r2SCAN+rVV10 with HSE06 band edges predicts that Ta(110) in contact with wurtzite-structured AlN(11−20) has a φBn of 2.45 eV.

r2SCAN with HSE06 band edges gives RuGa/Si(001) (remark: this method failed its lab check) a φBn of 0.57 eV and a φBp of 0.55 eV.

r2SCAN+rVV10 with HSE06 band edges predicts that a film of NdMg2(100) [Fd-3m] on ZrSiO4(110) [I4_1/amd] (remark: this method failed a lab check: a barrier's change between two metals on one substrate; 4f levels left out) has a φBn of 1.22 eV and a φBp of 5.27 eV.

r2SCAN predicts that In impurity on the Si site at the interface between C54-phase TiSi2(311) and Si(111) (areal density 1.3 × 10¹⁴ cm⁻²) (remark: an idealized interface; this method failed its lab check) has an electron barrier height of 0.35 eV and a valence-band Schottky barrier of 0.43 eV.

r2SCAN+rVV10 with HSE06 band edges gives a film of La(0001) [P6_3/mmc] on NaF(100) [Fm-3m] (remark: this method failed a lab check: a barrier's change between two metals on one substrate) a φBn of 1.83 eV and a φBp of 7.00 eV.

r2SCAN+rVV10 with HSE06 band edges gives P63/mmc Ru(10-10) on I-42d CuGaSe2(101) (remark: this method failed a lab check: a barrier's change between two metals on one substrate) a φBn of 0.824 eV and a φBp of 0.539 eV.

r2SCAN+rVV10 with HSE06 band edges predicts that a film of Cu(110) [Fm-3m] on GdScO3(100) [Pnma] (remark: this method failed a lab check: a barrier's change between two metals on one substrate; 4f levels left out) has a φBn of 2.71 eV and a φBp of 3.57 eV.

r2SCAN with HSE06 band edges predicts that YZn3/c-BN(110) (remark: this method failed its lab check) has a φBn of 2.60 eV and a φBp of 3.19 eV.

r2SCAN with hybrid band edges predicts that Ta0.6Ca0.4O1.9 in contact with GaN (remark: a learned potential made the glass; this method failed a lab check: barrier for electrons) has a barrier height for electrons going from GaN to Ta0.6Ca0.4O1.9 of 1.803 eV.

r2SCAN+rVV10 with HSE06 band edges predicts that a film of CoGa(110) [Pm-3m] on K2O(111) [Fm-3m] (remark: this method failed a lab check: a barrier's change between two metals on one substrate) has a φBn of 2.56 eV and a φBp of 0.650 eV.

r2SCAN+rVV10 with HSE06 band edges predicts that a film of ZrTe2(0001) [P-3m1] on CdAs2(100) [I4_122] (remark: this method failed a lab check: a barrier's change between two metals on one substrate) has a φBn of 0.805 eV and a φBp of 0.104 eV.

r2SCAN with HSE06 band edges gives Yb on BAs(110) (remark: this method failed a lab check: a barrier's change between two contacts on one III–V crystal; this method failed a lab check: a barrier's change between two nitrides or other such compounds on Si or Ge) a φBn of 1.38 eV and a φBp of 0.381 eV.

r2SCAN with HSE06 band edges gives Ti5Si3/Si(111), with interfacial Ba (remark: this method failed its lab check) a φBn of 0.13 eV and a φBp of 0.99 eV.

r2SCAN+rVV10 with HSE06 band edges gives a film of ThTe(110) [Pm-3m] on MgGeAs2(100) [I-42d] (remark: this method failed a lab check: a barrier's change between two metals on one substrate) a φBn of 0.90 eV and a φBp of 0.62 eV.

r2SCAN+rVV10 with HSE06 band edges gives the NiSi2(110)–1L SnSe interface (remark: this method failed a lab check: a barrier's change between two contacts, against spectra) a φBn of 0.913 eV and a φBp of 0.632 eV.

r2SCAN with HSE06 band edges predicts that Ni3Ge/Si(001) has a φBn of 0.47 eV and a φBp of 0.65 eV.